Simulation summary

| Formula | Symmetry | Method | Result |
|---|---|---|---|
| PbCo₂F₈ | I4̄2m | HSE | calculated smallest direct gap 3.11 eV; bandgap calculated with spin–orbit coupling (SOC) 2.92 eV |
| ScMoO2 | C2/c | spin-polarised G0W0@HSE06 (with r²SCAN+U's spin-orbit coupling added) | splitting between majority- and minority-spin CBMs (HSE06-based G0W0, SOC included) 0.00 eV; offset of the lowest unoccupied d level above the conduction band edge from HSE06-based G₀W₀ including spin-orbit coupling 1.06 eV |
| Zr₂Zn | I4/mcm | r²SCAN | ρ 6.87 g/cm^3; formation energy ΔEcp relative to the most competing phases 4 meV/atom; N(EF) 0.77 per eV per atom |
| Na₂CuZnF₈ | Cmmm | r²SCAN | ρλ along the worst axis 293 ×10⁻¹⁶ Ω m²; transport spin polarization Pt 100 % |